r2SCAN meta-GGA predicts that a-Co55Fe24B21 (at.%) (remark: a learned potential made the glass) has a volumetric mass density of 8.027 g/cm³, a mean coordination number of 12.245, a mean nearest-neighbour bond distance of 2.419 angstrom and an energy of formation from the elements of 0.000 eV atom⁻¹.

PBEsol+D3 gives CdSrCs2Cl6 (space group Fm-3m, #225) (-1.6% biaxial strain in the (110) plane) an E_strained − E_unstrained of 2.814 meV per atom and a mean in-plane stress σ∥ (positive = tensile) of -0.930 GPa.